orthorhombic Pd₂NbTaB₂ in Amm2; DFT (r2SCAN); ΔEf -0.66 eV atom⁻¹
orthorhombic Ni₄Ti₃Ge₂Si₂ in Immm, (001)-plane biaxial strain: -2%; SevenNet-0 (machine-learned potential); E(ε) − E(0) 8.898 meV/atom; half-trace of the in-plane stress tensor (compression negative) -5.411 GPa
hexagonal BiZrHfP in P6̄m2; DFT (r2SCAN); Hf 5d PDOS per atom integrated over occupied states 3.2; occupied Hf 5d band center relative to the Fermi level -2.85 eV; Zr 4d PDOS per atom integrated over occupied states 3.2; occupied Zr 4d band center relative to the Fermi level -2.55 eV; Bi 6s PDOS per atom integrated over occupied states 1.6; occupied Bi 6s band center relative to the Fermi level -11.19 eV
monoclinic TiSc₂Na₃Te₆ in C2/m; hybrid DFT (HSE06); calculated direct gap Eg^dir 1.27 eV; bandgap calculated with spin–orbit coupling (SOC) 1.08 eV
tetragonal MnRb₂Cl₅ in I4mm; r2SCAN+U+rVV10; modulus of rigidity (G) 7.0 GPa; elastic modulus 18.3 GPa; lateral contraction ratio ν 0.31; crystal density 2.82 g/cm^3; bulk modulus (K) 16.5 GPa; universal anisotropy index A^U 0.49
trigonal Bi₂Sr₂Te₅ in P3̄m1, calculated at 300 K; r2SCAN+rVV10; 50% quantile of the κL-weighted phonon frequency distribution 33 cm-1; 90% quantile of the κL-weighted phonon frequency distribution 82 cm-1
PbO/PtS₂ van der Waals heterostructure; r2SCAN+rVV10 with HSE06 band edges; CBO (top layer relative to the bottom layer) 2.04 eV
rhombohedral PtSnHfSe₆ in R3, (0001)-plane biaxial strain: +1.2%; r2SCAN+D3(BJ); lowest zone-center optical phonon frequency (negative if imaginary) 32.60 cm-1
rhombohedral Sn₈Sb₃ in R3̄m, 121Sb Mössbauer spectrum; r2SCAN+rVV10; average isomer shift relative to InSb -1.28 mm/s
amorphous ZrO₂–largely disordered La₃Cd interface; r2SCAN with HSE06 band edges (remark: a learned potential made the glass; doubtful); hole Schottky barrier 4.341 eV
tetragonal Hf₂Ge in I4/mcm, (001)-plane biaxial strain: -3%, cell clamped out of plane; DFT (r2SCAN); lowest zone-center optical phonon frequency (negative if imaginary) 102.2 cm-1
orthorhombic ReP₃ in Pnma; r2SCAN with spin–orbit coupling (remark: The undoped crystal's own electrons and holes change the coefficient by 10 μV/K or more up to 10¹⁸ per cm³ at 300 K, up to 10²⁰ at 600 K and up to 10²⁰ at 900 K, and the second set's often at heavier doping and lower temperature too. Those values, of which some even have their sign reversed, hang on the gap, and on giving electrons and holes the same relaxation time. r2SCAN usually makes a gap too narrow); c-axis Seebeck coefficient αc (undoped, T = 300 K) 25 μV K⁻¹; c-axis Seebeck coefficient αc (undoped, T = 600 K) 13 μV K⁻¹; c-axis Seebeck coefficient αc (undoped, T = 900 K) 9 μV K⁻¹
alpha-Si₃N₄ in P31c, p-type transport; r2SCAN with spin–orbit coupling; S at carrier concentration 1e+18 cm⁻³ and T = 900 K 721 μV K⁻¹; S at carrier concentration 1e+19 cm⁻³ and T = 900 K 522 μV K⁻¹; S at carrier concentration 1e+20 cm⁻³ and T = 900 K 322 μV K⁻¹; S at carrier concentration 1e+21 cm⁻³ and T = 900 K 112 μV K⁻¹
Ba2GeSi3O10 in P21, (001) surface; band alignment in G0W0 (on r2SCAN's bands) (remark: from the mean of two faces 1.9 eV apart; a learned potential puts a cut that couldn't be used 0.61 J/m² lower); G0W0 ionization potential of the most stable surface 8.61 eV; electron affinity χ of the lowest-energy surface from G_0W_0 1.07 eV
triclinic BiRbGe₂Cl₈ in P1̄; r2SCAN+rVV10; occupied Ge 4s band center relative to the valence band maximum -5.44 eV; Ge 4p PDOS per atom integrated over occupied states 1.6; Cl 3p PDOS per atom integrated over occupied states 5.4; occupied Cl 3p band center relative to the valence band maximum -2.27 eV
C54 TiGe₂; DFT (r2SCAN); αa (300 K) 12.4 ×10⁻⁶ K⁻¹; linear thermal expansion coefficient αb at 300 K 14.0 ×10⁻⁶ K⁻¹; c-axis CTE at 300 K 10.9 ×10⁻⁶ K⁻¹